{"compound": "CmOAt", "space_group": "P4/nmm", "method": "r2SCAN+rVV10", "total magnetic moment [μB per formula unit]": 0.00}